| formula | symmetry | theory | result |
|---|---|---|---|
| BaHfTe4 | C2/m | r²SCAN+rVV10 | unit cell volume (Z = 4) 792.0 Å³ |
| Si4Sn3Ge | Pm-3m | DFT-r2SCAN | unit cell volume 169.2 Å³; number of formula units Z 1 |
| Ta4W5 | I4/mmm | HISS | unit-cell volume 298.8 Å³; number of atoms in the cell 18; volume per atom 16.60 Å³ |
| Cd4S3Se | Pmm2 | DFT-PBE | unit cell volume (8 atoms) 215.2 Å³ |
| TiMoCAs | P63mc | HSE12+SOC | unit cell volume 102.7 Å³; number of formula units Z 2 |
| Be2ZnAs2 | P-3m1 | DFT-r2SCAN | unit cell volume (Z = 1) 76.30 Å³ |
| HfZrSiGeO8 | I-4 | MACE-MPA-0 (machine-learned potential) | cell volume V (24 atoms) 250.0 Å³; volume per atom 10.41 Å³ |
| SbB3N4 | C2/m | DFT (LDA) | volume of the unit cell (32 atoms) 337.9 Å³ |
| Al2AsP | P-4m2 | SevenNet-l3i5 (machine-learned potential) | cell volume 88.03 Å³; number of formula units Z 1 |
| PtS2 | R-3m | r²SCAN+D4 | conventional cell volume (hexagonal axes, Z = 3) 179.8 Å³; volume per atom 19.98 Å³ |
| Ta3O7F | Cmmm | PW91 | unit cell volume 271.2 Å³; number of atoms in the cell 22 |
| La3SbBi2 | P-3m1 | DFT (LDA) | unit-cell volume (6 atoms) 202.9 Å³ |
| Zr3Ga | P63/mmc | DFT-PBEsol | unit cell volume 159.5 Å³; number of atoms in the cell 8; volume per atom 19.93 Å³ |
| TaVCrC | P-3m1 | DFT-PBE | unit cell volume 98.74 Å³; number of atoms in the cell 8; volume per atom 12.34 Å³ |
| Bi2HgO4 | C2/m | r²SCAN+rVV10 | conventional cell volume (28 atoms) 458.9 Å³ |
| TiZr2NbSi4 | Pmm2 | PET-OMat-S (machine-learned potential) | cell volume 134.2 Å³; number of formula units Z 1; volume per atom 16.78 Å³ |
| Ba2PbO4 | Pbam | DFT-r2SCAN | volume of the conventional unit cell (Z = 2) 250.7 Å³; volume per atom 17.91 Å³ |
| CO2 | P6422 | DFT-r2SCAN | cell volume V (9 atoms) 72.20 Å³; volume per atom 8.022 Å³ |
| TiSn3S6Se2 | R-3m | PET-OMAD-S (machine-learned potential) | unit cell volume (hexagonal axes) 825.8 Å³; number of formula units Z 3 |
| InSn2Sb | R3m | DFT-r2SCAN | conventional cell volume (hexagonal axes) 424.9 Å³; number of formula units Z 3 |
| TlPSe2S | P42/mnm | r²SCAN+rVV10 | conventional cell volume (Z = 4) 562.4 Å³ |
| Ta2Mo5 | R-3m | PET-OMat-S (machine-learned potential) | volume of the unit cell (hexagonal axes) 344.3 Å³; number of formula units Z 3; volume per atom 16.40 Å³ |
| Li2ZrSO6 | R3 | DFT-PBEsol | unit cell volume (hexagonal axes, 30 atoms) 274.1 Å³ |
| Sr2Au4InSn3 | P-4m2 | DFT-r2SCAN | unit cell volume 249.9 Å³; number of formula units Z 1 |